Calculated properties

At the PBEsol level, VNb6Au (Amm2) shows a unit cell volume (Z = 2) of 270.0 Å³. According to rSCAN, La2Si3 (Imm2, orthorhombic) has a unit cell volume of 250.7 Å³, a number of formula units Z of 2 and a volume per atom of 25.07 Å³.